First-principles data

RPBE predicts that L21 Ni2VSn has a unit cell volume (Z = 4) of 229.0 Å³ and a volume per atom of 14.31 Å³.